First-principles data

r2SCAN+rVV10 gives GeLa₆P₂Se₃ (#12) (remark: metallic, and in good metals electrons carry most of the heat) a Pugh ratio (K/G) of 1.73, a longitudinal sound velocity of 4.70 km s⁻¹, a shear-wave speed cs of 2.68 km s⁻¹, a mean sound velocity vm of 2.98 km s⁻¹, a Debye temperature (ΘD) of 291 K and an amorphous limit of the lattice thermal conductivity of 0.60 W m⁻¹ K⁻¹.
r2SCAN+rVV10 predicts that vacancy-ordered double perovskite cesium hexabromoplatinate(IV) (#225) has a Pugh ratio (K/G) of 1.75, a longitudinal sound velocity of 2.28 km s⁻¹, a shear-wave speed cs of 1.30 km s⁻¹, a mean sound velocity vm of 1.45 km s⁻¹, a Debye temperature (ΘD) of 134 K and an amorphous limit of the lattice thermal conductivity of 0.26 W m⁻¹ K⁻¹.
r²SCAN predicts that SnTa₃ (#123) (remark: metallic, and in good metals electrons carry most of the heat) has a Pugh ratio (K/G) of 3.69, a longitudinal sound velocity of 4.16 km s⁻¹, a shear-wave speed cs of 1.86 km s⁻¹, a mean sound velocity vm of 2.10 km s⁻¹, a Debye temperature (ΘD) of 236 K and an amorphous limit of the lattice thermal conductivity of 0.63 W m⁻¹ K⁻¹.
r2SCAN+rVV10 predicts that BaMn₄Sb₁₂ (#204) (remark: metallic, and in good metals electrons carry most of the heat) has a Pugh ratio (K/G) of 1.37, a longitudinal sound velocity of 3.52 km s⁻¹, a shear-wave speed cs of 2.14 km s⁻¹, a mean sound velocity vm of 2.36 km s⁻¹, a Debye temperature (ΘD) of 238 K and an amorphous limit of the lattice thermal conductivity of 0.49 W m⁻¹ K⁻¹.
r²SCAN gives Ga₅Pt₄Y₂ (#69) (remark: metallic, and in good metals electrons carry most of the heat) a Pugh ratio (K/G) of 2.49, a longitudinal sound velocity of 4.42 km s⁻¹, a shear-wave speed cs of 2.26 km s⁻¹, a mean sound velocity vm of 2.53 km s⁻¹, a Debye temperature (ΘD) of 286 K and an amorphous limit of the lattice thermal conductivity of 0.72 W m⁻¹ K⁻¹.
r2SCAN+rVV10 gives ordered BaTe₀.₅Se₀.₅ (#166) a Pugh ratio (K/G) of 1.73, a longitudinal sound velocity of 3.56 km s⁻¹, a shear-wave speed cs of 2.03 km s⁻¹, a mean sound velocity vm of 2.26 km s⁻¹, a Debye temperature (ΘD) of 197 K and an amorphous limit of the lattice thermal conductivity of 0.37 W m⁻¹ K⁻¹.
r²SCAN gives AuPSr (#194) a Pugh ratio (K/G) of 1.69, a longitudinal sound velocity of 4.10 km s⁻¹, a shear-wave speed cs of 2.35 km s⁻¹, a mean sound velocity vm of 2.61 km s⁻¹, a Debye temperature (ΘD) of 273 K and an amorphous limit of the lattice thermal conductivity of 0.60 W m⁻¹ K⁻¹.
r2SCAN+U gives CaCu3Mn3RuO12 (R-3) a Pugh ratio (K/G) of 1.94, a longitudinal sound velocity of 7.60 km s⁻¹, a shear-wave speed cs of 4.21 km s⁻¹, a mean sound velocity vm of 4.69 km s⁻¹, a Debye temperature (ΘD) of 654 K and an amorphous limit of the lattice thermal conductivity of 2.0 W m⁻¹ K⁻¹.
r2SCAN+rVV10 predicts that ordered CdSe₀.₅S₀.₅ (#156) has a Pugh ratio (K/G) of 3.90, a longitudinal sound velocity of 3.86 km s⁻¹, a shear-wave speed cs of 1.69 km s⁻¹, a mean sound velocity vm of 1.90 km s⁻¹, a Debye temperature (ΘD) of 190 K and an amorphous limit of the lattice thermal conductivity of 0.45 W m⁻¹ K⁻¹.
r²SCAN predicts that HfMnPt₆ (#123) (remark: metallic, and in good metals electrons carry most of the heat) has a Pugh ratio (K/G) of 2.43, a longitudinal sound velocity of 4.42 km s⁻¹, a shear-wave speed cs of 2.28 km s⁻¹, a mean sound velocity vm of 2.55 km s⁻¹, a Debye temperature (ΘD) of 304 K and an amorphous limit of the lattice thermal conductivity of 0.80 W m⁻¹ K⁻¹.
r²SCAN gives YAgCr2O8 (I-4) a Pugh ratio (K/G) of 2.61, a longitudinal sound velocity of 5.66 km s⁻¹, a shear-wave speed cs of 2.85 km s⁻¹, a mean sound velocity vm of 3.19 km s⁻¹, a Debye temperature (ΘD) of 415 K and an amorphous limit of the lattice thermal conductivity of 1.2 W m⁻¹ K⁻¹.
r2SCAN+rVV10 predicts that HgCd4Se5 (P3m1) has a Pugh ratio (K/G) of 3.95, a longitudinal sound velocity of 3.44 km s⁻¹, a shear-wave speed cs of 1.50 km s⁻¹, a mean sound velocity vm of 1.69 km s⁻¹, a Debye temperature (ΘD) of 165 K and an amorphous limit of the lattice thermal conductivity of 0.38 W m⁻¹ K⁻¹.
r²SCAN predicts that Hf3Ni3PdAs4 (Pm) (remark: metallic, and in good metals electrons carry most of the heat) has a Pugh ratio (K/G) of 2.18, a longitudinal sound velocity of 4.75 km s⁻¹, a shear-wave speed cs of 2.53 km s⁻¹, a mean sound velocity vm of 2.83 km s⁻¹, a Debye temperature (ΘD) of 332 K and an amorphous limit of the lattice thermal conductivity of 0.85 W m⁻¹ K⁻¹.
r2SCAN+rVV10 gives Ba3Sr2CaTe6 (C2/m) a Pugh ratio (K/G) of 1.68, a longitudinal sound velocity of 3.57 km s⁻¹, a shear-wave speed cs of 2.06 km s⁻¹, a mean sound velocity vm of 2.29 km s⁻¹, a Debye temperature (ΘD) of 201 K and an amorphous limit of the lattice thermal conductivity of 0.37 W m⁻¹ K⁻¹.
r2SCAN+rVV10 gives Ca₃SbTe (#64) a Pugh ratio (K/G) of 1.50, a longitudinal sound velocity of 4.31 km s⁻¹, a shear-wave speed cs of 2.56 km s⁻¹, a mean sound velocity vm of 2.84 km s⁻¹, a Debye temperature (ΘD) of 267 K and an amorphous limit of the lattice thermal conductivity of 0.52 W m⁻¹ K⁻¹.
r²SCAN predicts that AgGeO₆Te (#15) has a Pugh ratio (K/G) of 2.32, a longitudinal sound velocity of 5.38 km s⁻¹, a shear-wave speed cs of 2.82 km s⁻¹, a mean sound velocity vm of 3.15 km s⁻¹, a Debye temperature (ΘD) of 410 K and an amorphous limit of the lattice thermal conductivity of 1.2 W m⁻¹ K⁻¹.
r²SCAN gives Ga₄Ni₅Zn (#123) (remark: metallic, and in good metals electrons carry most of the heat) a Pugh ratio (K/G) of 3.75, a longitudinal sound velocity of 5.16 km s⁻¹, a shear-wave speed cs of 2.29 km s⁻¹, a mean sound velocity vm of 2.58 km s⁻¹, a Debye temperature (ΘD) of 337 K and an amorphous limit of the lattice thermal conductivity of 1.0 W m⁻¹ K⁻¹.
r²SCAN predicts that HfNTi (#12) (remark: metallic, and in good metals electrons carry most of the heat) has a Pugh ratio (K/G) of 2.00, a longitudinal sound velocity of 5.64 km s⁻¹, a shear-wave speed cs of 3.09 km s⁻¹, a mean sound velocity vm of 3.45 km s⁻¹, a Debye temperature (ΘD) of 426 K and an amorphous limit of the lattice thermal conductivity of 1.1 W m⁻¹ K⁻¹.
r²SCAN gives Sc4Ru3Rh (I4/mmm) (remark: metallic, and in good metals electrons carry most of the heat) a Pugh ratio (K/G) of 2.45, a longitudinal sound velocity of 5.60 km s⁻¹, a shear-wave speed cs of 2.88 km s⁻¹, a mean sound velocity vm of 3.23 km s⁻¹, a Debye temperature (ΘD) of 379 K and an amorphous limit of the lattice thermal conductivity of 0.98 W m⁻¹ K⁻¹.
r²SCAN predicts that AsCa₂PZn (#11) has a Pugh ratio (K/G) of 1.99, a longitudinal sound velocity of 5.09 km s⁻¹, a shear-wave speed cs of 2.79 km s⁻¹, a mean sound velocity vm of 3.11 km s⁻¹, a Debye temperature (ΘD) of 326 K and an amorphous limit of the lattice thermal conductivity of 0.73 W m⁻¹ K⁻¹.
r2SCAN+rVV10 predicts that BaInGeF (P4/nmm) (remark: metallic, and in good metals electrons carry most of the heat) has a Pugh ratio (K/G) of 2.02, a longitudinal sound velocity of 3.64 km s⁻¹, a shear-wave speed cs of 1.99 km s⁻¹, a mean sound velocity vm of 2.22 km s⁻¹, a Debye temperature (ΘD) of 230 K and an amorphous limit of the lattice thermal conductivity of 0.51 W m⁻¹ K⁻¹.
r²SCAN predicts that Ir₇Ni₃ (#12) (remark: metallic, and in good metals electrons carry most of the heat) has a Pugh ratio (K/G) of 1.98, a longitudinal sound velocity of 5.25 km s⁻¹, a shear-wave speed cs of 2.89 km s⁻¹, a mean sound velocity vm of 3.22 km s⁻¹, a Debye temperature (ΘD) of 404 K and an amorphous limit of the lattice thermal conductivity of 1.1 W m⁻¹ K⁻¹.
r2SCAN+rVV10 predicts that S₄Tl₄Zr (#2) has a Pugh ratio (K/G) of 1.73, a longitudinal sound velocity of 2.61 km s⁻¹, a shear-wave speed cs of 1.49 km s⁻¹, a mean sound velocity vm of 1.66 km s⁻¹, a Debye temperature (ΘD) of 166 K and an amorphous limit of the lattice thermal conductivity of 0.35 W m⁻¹ K⁻¹.
r2SCAN+U gives cobalt metastannate (CoSnO₃) (#161) a Pugh ratio (K/G) of 2.27, a longitudinal sound velocity of 6.78 km s⁻¹, a shear-wave speed cs of 3.57 km s⁻¹, a mean sound velocity vm of 3.99 km s⁻¹, a Debye temperature (ΘD) of 530 K and an amorphous limit of the lattice thermal conductivity of 1.5 W m⁻¹ K⁻¹.